Crystal	Symmetry	System	Theory	Remark	Result
HfIn2Zr	P4/mmm, #123	-	r²SCAN	-	Vzz(Hf) 14.5 ×10²¹ V/m²; (Vxx − Vyy)/Vzz at the Hf site 0.00; magnitude of the Hf quadrupole coupling constant 1181 MHz; highest NQR transition frequency for Hf 253 MHz; Vzz(Zr) 5.61 ×10²¹ V/m²; (Vxx − Vyy)/Vzz at the Zr site 0.00
BaO14P4V2	P-1, #2	-	BLYP	-	largest local spin magnetic moment μ_spin 1.781 μB
GeIrSn3	C2/m, #12	-	r²SCAN	-	electronic density of states at the Fermi level N(EF) 0.27 per eV per atom
As2La2O2PdRh	P-4m2, #115	-	r²SCAN	-	free-carrier plasma energy without interband screening 3.72 eV; minimum unscreened plasma energy over polarizations 0.39 eV; lowest plasmon energy 1.59 eV; width Δ(ħω) of the transparency band above the plasmon 0.16 eV; αs (opaque sample) 58 %; T_lum (film thickness 10 nm) 47 %
Na3MgRu2O6	P-1	-	r²SCAN	-	energy separation to the next valence band of the same spin 0.11 eV
CS2	P42/mnm, #136	-	r2SCAN+rVV10	doubtful	electron band mass 1.13 m_e
Ba4CuZn	P4/mmm, #123	-	GGA-PBEsol	-	bulk modulus B0 17 GPa
Nd3CuGeSe7	P63	-	r2SCAN+rVV10	-	bulk modulus B0 62 GPa
Sc5Te4	I4/m	neutral Te-on-Sc antisite (12-fold site), 27-atom cell	GGA-PBEsol	-	DOS within ~0.4 eV of EF 0.945 states/eV per atom
NaEu4S5	I4/m	-	HSE	-	calculated band-gap energy 0.00 eV
Ca2CoN2Ni	P42/mnm, #136	-	r²SCAN	-	minimum cobalt–nitrogen bond distance d_min 1.75 angstrom; minimum nickel–nitrogen bond distance d_min 1.79 angstrom; minimum calcium–nitrogen bond distance d_min 2.50 angstrom
BaCuSe3Ti	Cmcm, #63	-	r²SCAN	-	occupation n_4p per Se atom 5.0; occupied Se 4p band center relative to the valence band maximum -3.35 eV
La4Zr3O12	P1	La vacancy, site 1a at 0.1 0.27 0.57	HSE	further charges may be stable	trap depth Ec − Et (3+/2+) 4.60 eV; trap level Et − Ev (2+/1+) 1.21 eV; trap depth Ec − Et (2+/1+) 4.26 eV; trap level Et − Ev (1+/0) 1.26 eV; trap depth Ec − Et (1+/0) 4.21 eV
K3VO4	I-42m	-	GGA-PBEsol	-	softest optical mode frequency at q = 0 (negative if unstable) 68.31 cm^-1; ε∞ (isotropic average) 2.618; directionally averaged long-wavelength refractive index 1.618; birefringence Δn (ne − no) 0.000
CsH6InRu	P312, #149	-	GGA-PBEsol	-	formation energy per atom -0.17 eV per atom
C5MoSi2Ta2	P3m1, #156	P3m1 configuration, 36% heteroatomic pairs	HSE	-	calculated band-gap energy 0.00 eV